{"compound": "CaMg2P2", "space_group": "P-3m1", "method": "r²SCAN", "net magnetic moment [μB per formula unit]": 0.00}
{"compound": "Sn7Ge16MoO48", "space_group": "P1", "method": "r²SCAN", "remark": "the magnetic order is undecided", "net magnetic moment [μB per formula unit]": 2.00}